[r2SCAN+rVV10] GeNTe [C2/m]: electrons per atom (filled shells, Te 5s) = 1.8, band centre from the valence band top (filled shells, Te 5s) = -11.49 eV, electrons per atom (filled shells, Te 5p) = 4.1, band centre from the valence band top (filled shells, Te 5p) = -3.09 eV
[r2SCAN+rVV10] Sn5GeSe6 [C2/m]: electrons per atom (filled shells, Sn 5s) = 1.9, band centre from the Fermi level (filled shells, Sn 5s) = -6.41 eV, electrons per atom (filled shells, Sn 5p) = 1.8, electrons per atom (filled shells, Ge 4s) = 1.9, band centre from the Fermi level (filled shells, Ge 4s) = -7.71 eV, electrons per atom (filled shells, Ge 4p) = 1.9
[r2SCAN meta-GGA] Mn2Ti3S8 [C2/m]: electrons per atom (filled shells, Mn 3d) = 5.3, band centre from the valence band top (filled shells, Mn 3d) = -3.19 eV, electrons per atom (filled shells, Ti 3d) = 2.6, band centre from the valence band top (filled shells, Ti 3d) = -3.38 eV, electrons per atom (filled shells, S 3p) = 4.7, band centre from the valence band top (filled shells, S 3p) = -3.31 eV
[r2SCAN+rVV10] Sn2AsTe [R-3m]: electrons per atom (filled shells, Sn 5s) = 1.7, band centre from the Fermi level (filled shells, Sn 5s) = -6.44 eV, electrons per atom (filled shells, Sn 5p) = 2.1, electrons per atom (filled shells, As 4s) = 1.7, band centre from the Fermi level (filled shells, As 4s) = -10.79 eV, electrons per atom (filled shells, As 4p) = 3.6
[r2SCAN meta-GGA] La2Cu3AgGe4 [P-4m2]: electrons per atom (filled shells, Ag 4d) = 9.7, band centre from the Fermi level (filled shells, Ag 4d) = -5.39 eV, electrons per atom (filled shells, Ge 4s) = 1.5, band centre from the Fermi level (filled shells, Ge 4s) = -8.57 eV, electrons per atom (filled shells, Ge 4p) = 3.1, band centre from the Fermi level (filled shells, Ge 4p) = -2.89 eV
[r2SCAN meta-GGA] LiBi3O4I2 [Amm2]: electrons per atom (filled shells, Bi 6s) = 1.8, band centre from the valence band top (filled shells, Bi 6s) = -9.03 eV, electrons per atom (filled shells, Bi 6p) = 1.5, band centre from the valence band top (filled shells, Bi 6p) = -3.89 eV, electrons per atom (filled shells, O 2p) = 5.0, band centre from the valence band top (filled shells, O 2p) = -3.11 eV
[r2SCAN meta-GGA] Cu5Au2Zn2 [C2]: electrons per atom (filled shells, Cu 3d) = 9.8, band centre from the Fermi level (filled shells, Cu 3d) = -2.86 eV, electrons per atom (filled shells, Au 5d) = 9.8, band centre from the Fermi level (filled shells, Au 5d) = -5.22 eV, electrons per atom (filled shells, Zn 3d) = 10, band centre from the Fermi level (filled shells, Zn 3d) = -7.81 eV
[r2SCAN meta-GGA] MgMnB4 [Pbam]: electrons per atom (filled shells, Mn 3d) = 5.7, band centre from the Fermi level (filled shells, Mn 3d) = -3.25 eV, electrons per atom (filled shells, B 2p) = 2.8, band centre from the Fermi level (filled shells, B 2p) = -5.12 eV
[r2SCAN+rVV10] C10H10FN2O2V [C2/c]: electrons per atom (filled shells, C 2p) = 2.9, band centre from the valence band top (filled shells, C 2p) = -4.21 eV, electrons per atom (filled shells, O 2p) = 4.7, band centre from the valence band top (filled shells, O 2p) = -1.29 eV, electrons per atom (filled shells, F 2p) = 5.6, band centre from the valence band top (filled shells, F 2p) = -2.94 eV
[r2SCAN meta-GGA] LiBi2RuO6 [P2_1/c]: electrons per atom (filled shells, Bi 6s) = 1.8, band centre from the valence band top (filled shells, Bi 6s) = -8.92 eV, electrons per atom (filled shells, Bi 6p) = 1.3, band centre from the valence band top (filled shells, Bi 6p) = -4.53 eV, electrons per atom (filled shells, Ru 4d) = 5.6, band centre from the valence band top (filled shells, Ru 4d) = -4.39 eV
[r2SCAN meta-GGA] La3Ni2Sn3 [Cmcm]: electrons per atom (filled shells, La 5d) = 2.2, band centre from the Fermi level (filled shells, La 5d) = -1.98 eV, electrons per atom (filled shells, La 4f) = 0.2, band centre from the Fermi level (filled shells, La 4f) = -1.30 eV, electrons per atom (filled shells, Ni 3d) = 8.9, band centre from the Fermi level (filled shells, Ni 3d) = -1.50 eV
[r2SCAN meta-GGA] RbK3As2O5 [Cm]: electrons per atom (filled shells, Rb 4p) = 6.0, band centre from the valence band top (filled shells, Rb 4p) = -10.17 eV, electrons per atom (filled shells, K 3p) = 6.0, band centre from the valence band top (filled shells, K 3p) = -12.82 eV, electrons per atom (filled shells, As 4s) = 1.2, band centre from the valence band top (filled shells, As 4s) = -7.20 eV
[r2SCAN+U] Rb2Np3ZrO12 [R-3m]: electrons per atom (filled shells, Zr 4d) = 1.7, band centre from the valence band top (filled shells, Zr 4d) = -3.12 eV, electrons per atom (filled shells, O 2p) = 4.6, band centre from the valence band top (filled shells, O 2p) = -1.99 eV
[r2SCAN+rVV10] PuI2Br6 [C2/c]: electrons per atom (filled shells, Pu 6d) = 2.2, electrons per atom (filled shells, Pu 5f) = 5.0, band centre from the valence band top (filled shells, Pu 5f) = -1.90 eV, electrons per atom (filled shells, I 5p) = 4.8, band centre from the valence band top (filled shells, I 5p) = -1.59 eV, electrons per atom (filled shells, Br 4p) = 5.1
[r2SCAN meta-GGA] RhIr [C2/m]: electrons per atom (filled shells, Rh 4d) = 8.1, band centre from the Fermi level (filled shells, Rh 4d) = -3.39 eV, electrons per atom (filled shells, Ir 5d) = 7.8, band centre from the Fermi level (filled shells, Ir 5d) = -3.93 eV
[r2SCAN+rVV10] HfP2Se6 [R3]: electrons per atom (filled shells, Hf 5d) = 2.6, electrons per atom (filled shells, P 3p) = 3.0, electrons per atom (filled shells, Se 4p) = 4.4, band centre from the valence band top (filled shells, Se 4p) = -2.15 eV
[r2SCAN meta-GGA] Sr2MgIn3 [Fmmm]: electrons per atom (filled shells, In 5s) = 1.4, band centre from the Fermi level (filled shells, In 5s) = -5.64 eV, electrons per atom (filled shells, In 5p) = 2.8, band centre from the Fermi level (filled shells, In 5p) = -1.88 eV
[r2SCAN meta-GGA] Ca2PtZn [P2_1/m]: electrons per atom (filled shells, Pt 5d) = 9.5, band centre from the Fermi level (filled shells, Pt 5d) = -3.16 eV, electrons per atom (filled shells, Zn 3d) = 10, band centre from the Fermi level (filled shells, Zn 3d) = -7.55 eV
[r2SCAN meta-GGA] MnPd7Au4 [P-1]: electrons per atom (filled shells, Mn 3d) = 5.4, band centre from the Fermi level (filled shells, Mn 3d) = -2.98 eV, electrons per atom (filled shells, Pd 4d) = 9.4, band centre from the Fermi level (filled shells, Pd 4d) = -2.20 eV, electrons per atom (filled shells, Au 5d) = 9.7, band centre from the Fermi level (filled shells, Au 5d) = -4.08 eV
[r2SCAN+rVV10] Na3PaU2Te6 [C2/m]: electrons per atom (filled shells, Te 5s) = 1.7, band centre from the Fermi level (filled shells, Te 5s) = -11.64 eV, electrons per atom (filled shells, Te 5p) = 4.6, band centre from the Fermi level (filled shells, Te 5p) = -3.27 eV
[r2SCAN meta-GGA] CoNi2 [Pnma]: electrons per atom (filled shells, Co 3d) = 7.7, band centre from the Fermi level (filled shells, Co 3d) = -3.02 eV, electrons per atom (filled shells, Ni 3d) = 8.8, band centre from the Fermi level (filled shells, Ni 3d) = -2.43 eV
[r2SCAN meta-GGA] Ba2Cu4SnSb3 [P-4m2]: electrons per atom (filled shells, Sn 5p) = 3.1, band centre from the Fermi level (filled shells, Sn 5p) = -2.76 eV, electrons per atom (filled shells, Sb 5s) = 1.7, band centre from the Fermi level (filled shells, Sb 5s) = -9.45 eV, electrons per atom (filled shells, Sb 5p) = 4.2, band centre from the Fermi level (filled shells, Sb 5p) = -2.82 eV
[r2SCAN meta-GGA] Y2PdZn3Ga4 [P-4m2]: electrons per atom (filled shells, Ga 4s) = 1.3, band centre from the Fermi level (filled shells, Ga 4s) = -6.80 eV, electrons per atom (filled shells, Ga 4p) = 2.7, band centre from the Fermi level (filled shells, Ga 4p) = -3.08 eV
[r2SCAN+rVV10] Tl2SnI4 [Cmmm]: electrons per atom (filled shells, Tl 6s) = 2.0, band centre from the valence band top (filled shells, Tl 6s) = -4.32 eV, electrons per atom (filled shells, Tl 6p) = 1.0, electrons per atom (filled shells, Sn 5s) = 2.0, band centre from the valence band top (filled shells, Sn 5s) = -5.53 eV, electrons per atom (filled shells, Sn 5p) = 1.6
[r2SCAN meta-GGA] AlPu3S6 [Cmc2_1]: electrons per atom (filled shells, Al 3p) = 1.6, electrons per atom (filled shells, Pu 6d) = 1.9, electrons per atom (filled shells, Pu 5f) = 5.3, band centre from the valence band top (filled shells, Pu 5f) = -0.79 eV, electrons per atom (filled shells, S 3p) = 4.6, band centre from the valence band top (filled shells, S 3p) = -3.16 eV
[r2SCAN meta-GGA] AgRhF6 [Fm-3m]: electrons per atom (filled shells, Ag 4d) = 9.7, band centre from the valence band top (filled shells, Ag 4d) = -0.98 eV, electrons per atom (filled shells, Rh 4d) = 6.4, band centre from the valence band top (filled shells, Rh 4d) = -4.53 eV, electrons per atom (filled shells, F 2p) = 5.5, band centre from the valence band top (filled shells, F 2p) = -3.82 eV
[r2SCAN+rVV10] K3Pm3NpS8 [R-3m]: electrons per atom (filled shells, K 3p) = 6.0, band centre from the valence band top (filled shells, K 3p) = -13.23 eV, electrons per atom (filled shells, Pm 5d) = 1.8, electrons per atom (filled shells, Np 6d) = 2.3, electrons per atom (filled shells, Np 5f) = 3.9, band centre from the valence band top (filled shells, Np 5f) = -0.79 eV
[r2SCAN meta-GGA] Y12Rh6In [Im-3]: electrons per atom (filled shells, Y 4d) = 1.9, band centre from the Fermi level (filled shells, Y 4d) = -1.64 eV, electrons per atom (filled shells, Rh 4d) = 8.4, band centre from the Fermi level (filled shells, Rh 4d) = -2.55 eV, electrons per atom (filled shells, In 5s) = 1.2, band centre from the Fermi level (filled shells, In 5s) = -5.36 eV
[r2SCAN+U] AgCrF6 [P-1]: electrons per atom (filled shells, Ag 4d) = 9.3, band centre from the valence band top (filled shells, Ag 4d) = -2.25 eV, electrons per atom (filled shells, Cr 3d) = 3.7, band centre from the valence band top (filled shells, Cr 3d) = -3.47 eV, electrons per atom (filled shells, F 2p) = 5.5, band centre from the valence band top (filled shells, F 2p) = -3.40 eV
[r2SCAN meta-GGA] La2Fe2Al [Cmmm]: electrons per atom (filled shells, La 5d) = 2.4, band centre from the Fermi level (filled shells, La 5d) = -1.85 eV, electrons per atom (filled shells, La 4f) = 0.2, band centre from the Fermi level (filled shells, La 4f) = -1.14 eV, electrons per atom (filled shells, Fe 3d) = 6.7, band centre from the Fermi level (filled shells, Fe 3d) = -2.25 eV
[r2SCAN+rVV10] LaRhSb2 [P4/nmm]: electrons per atom (filled shells, La 5d) = 2.2, band centre from the Fermi level (filled shells, La 5d) = -2.70 eV, electrons per atom (filled shells, La 4f) = 0.2, band centre from the Fermi level (filled shells, La 4f) = -1.84 eV, electrons per atom (filled shells, Rh 4d) = 8.4, band centre from the Fermi level (filled shells, Rh 4d) = -2.83 eV
[r2SCAN+rVV10] GaSiAsS [P3m1]: electrons per atom (filled shells, Ga 4s) = 1.1, band centre from the valence band top (filled shells, Ga 4s) = -7.67 eV, electrons per atom (filled shells, Ga 4p) = 1.7, electrons per atom (filled shells, Si 3p) = 2.6, electrons per atom (filled shells, As 4s) = 1.6, band centre from the valence band top (filled shells, As 4s) = -10.64 eV